Calculated properties

With r2SCAN meta-GGA, we obtain for monoclinic AgCu2O4 [C2/m, monoclinic] a net magnetic moment μ of 0.00 Bohr magnetons per atom.
With r2SCAN meta-GGA, we obtain for tetragonal Cs3MnH5 [I4/mcm, tetragonal] a number of electrons in occupied 5p states per Cs atom of 6.0, a mean energy of the filled cesium 5p states measured from the valence band edge of -8.60 eV, a number of electrons in occupied 3d states per Mn atom of 5.3, a mean energy of the filled manganese 3d states measured from the valence band edge of -2.48 eV, a number of electrons in occupied 1s states per H atom of 1.6 and a mean energy of the filled hydrogen 1s states measured from the valence band edge of -1.92 eV.